PBEsol predicts that ordered Nb0.5Ta0.5B in Pmc21 has a calculated band gap of 0.00 eV.
r²SCAN+U gives HfVO3 in R3c a calculated band gap of 2.49 eV.
LDA gives Tl2CuSbS4 in I-42m a calculated band gap of 0.00 eV.
HSE06 gives RbAgThTe3 in Cmcm a calculated band gap of 1.83 eV.
HSE06 gives a (110) slab of FeRhPdZn in F-43m (t_film = 4.2 Å) a calculated band gap of 0.00 eV.
HSE06 gives Nd(NO3)3·6H2O in P-1 (remark: 4f levels left out) a calculated band gap of 5.37 eV.
r²SCAN gives HfZrAg in I4mm a calculated band gap of 0.00 eV.
HSE06 gives TiCo2IrSi5 in P3m1 ((0001) in-plane biaxial strain of +1%, no out-of-plane cell relaxation) a calculated band gap of 0.00 eV.
HSE06 gives mullite-type Bi2Ga2Al2O9 a calculated band gap of 4.33 eV.
LAK gives Co3BSn in Pm-3m (+0.75% shear strain between [001] and [110]) a calculated band gap of 0.00 eV.
HSE06 predicts that PtAsS in Pca21 has a calculated band gap of 0.00 eV.
HSE06 gives orthorhombic yttrium orthoferrite in Pnma a calculated band gap of 3.66 eV. Experiment gives it a band gap of 2.6 eV (n-type).
HSEsol predicts that ordered GaTe0.25Se0.25S0.5 in Cm ((100) in-plane biaxial strain of +2%, no out-of-plane cell relaxation) has a calculated band gap of 1.27 eV.
r²SCAN gives Ti3GeO in Cmcm a calculated band gap of 0.00 eV.
PBEsol gives ordered Y2In0.5Ga1.5Se in Pm a calculated band gap of 0.00 eV.
HSE06 gives Pr2TmCuS5 in Cmc21 (remark: 4f levels left out) a calculated band gap of 0.95 eV.